Computed values

At the DFT-r2SCAN level, Zr3Co8Ni (No. 160) shows an E_above_hull of 67 meV/atom, a crystal binding energy relative to isolated atoms of 5.13 eV per atom, a Fermi-level density of states of 0.90 per eV per atom, a bare linear specific-heat coefficient γb of 25.6 mJ/(mol K²) and a density ρ of 8.37 g cm⁻³.

At the DFT-r2SCAN level, Mg2Zn3Si (No. 166) shows an E_above_hull of 136 meV/atom, a crystal binding energy relative to isolated atoms of 2.10 eV per atom, a Fermi-level density of states of 0.28 per eV per atom, a bare linear specific-heat coefficient γb of 4.02 mJ/(mol K²) and a density ρ of 4.63 g cm⁻³.

According to DFT-r2SCAN, La6NiRhIr2 (No. 146) has an E_above_hull of 44 meV/atom, a crystal binding energy relative to isolated atoms of 5.38 eV per atom, a Fermi-level density of states of 0.70 per eV per atom, a bare linear specific-heat coefficient γb of 16.4 mJ/(mol K²), a density ρ of 7.78 g cm⁻³ and a SOC-corrected formation energy of -0.565 eV per atom.

At the r2SCAN+rVV10 level, La4CBiTe (No. 63) shows an E_above_hull of 104 meV/atom, a crystal binding energy relative to isolated atoms of 5.16 eV per atom, a Fermi-level density of states of 0.59 per eV per atom, a bare linear specific-heat coefficient γb of 9.73 mJ/(mol K²), a density ρ of 7.05 g cm⁻³ and a SOC-corrected formation energy of -0.910 eV per atom.

According to r2SCAN+rVV10, Sr6Sb2AsSe (P21/c) has an E_above_hull of 112 meV/atom, a crystal binding energy relative to isolated atoms of 3.68 eV per atom, a Fermi-level density of states of 0.20 per eV per atom, a bare linear specific-heat coefficient γb of 4.8 mJ/(mol K²), a density ρ of 4.17 g cm⁻³ and a SOC-corrected formation energy of -1.383 eV per atom.

At the DFT-r2SCAN level, CmZr2F12 (C2/m) shows an E_above_hull of 15 meV/atom, a crystal binding energy relative to isolated atoms of 5.54 eV per atom, a Fermi-level density of states of 0.35 per eV per atom, a bare linear specific-heat coefficient γb of 0.99 ×10⁻⁴ k_B/K per atom, a density ρ of 5.50 g cm⁻³ and a total magnetization of 6 μB per formula unit.

At the r2SCAN+rVV10 level, La6Sb2TeSe3 (No. 12) shows an E_above_hull of 17 meV/atom, a crystal binding energy relative to isolated atoms of 5.42 eV per atom, a Fermi-level density of states of 0.44 per eV per atom, a bare linear specific-heat coefficient γb of 12.5 mJ/(mol K²), a density ρ of 6.39 g cm⁻³ and a SOC-corrected formation energy of -1.956 eV per atom.

At the DFT-r2SCAN level, Ba2Sr2Mg (No. 139) shows an E_above_hull of 21 meV/atom, a crystal binding energy relative to isolated atoms of 1.90 eV per atom, a Fermi-level density of states of 0.88 per eV per atom, a bare linear specific-heat coefficient γb of 10.35 mJ/(mol K²) and a density ρ of 2.94 g cm⁻³.

According to DFT-r2SCAN, Ti2WGa2 (No. 127) has an E_above_hull of 77 meV/atom, a crystal binding energy relative to isolated atoms of 4.95 eV per atom, a Fermi-level density of states of 0.56 per eV per atom, a bare linear specific-heat coefficient γb of 6.65 mJ/(mol K²), a density ρ of 8.95 g cm⁻³ and a SOC-corrected formation energy of -0.339 eV per atom.

According to DFT-r2SCAN, Li5ScPd6 (No. 65) has an E_above_hull of 0.0 meV/atom, a crystal binding energy relative to isolated atoms of 3.58 eV per atom, a Fermi-level density of states of 0.21 per eV per atom, a bare linear specific-heat coefficient γb of 6.0 mJ/(mol K²) and a density ρ of 7.19 g cm⁻³.

At the DFT-r2SCAN level, Sr2Pt3AuIn4 (P-4m2) shows an E_above_hull of 33 meV/atom, a crystal binding energy relative to isolated atoms of 4.12 eV per atom, a Fermi-level density of states of 0.44 per eV per atom, a bare linear specific-heat coefficient γb of 10.3 mJ/(mol K²), a density ρ of 9.84 g cm⁻³ and a SOC-corrected formation energy of -0.730 eV per atom.

According to DFT-r2SCAN, Sc6Zn2CO (Fm-3m) has an E_above_hull of 0.0 meV/atom, a crystal binding energy relative to isolated atoms of 4.82 eV per atom, a Fermi-level density of states of 0.24 per eV per atom, a bare linear specific-heat coefficient γb of 5.6 mJ/(mol K²) and a density ρ of 4.12 g cm⁻³.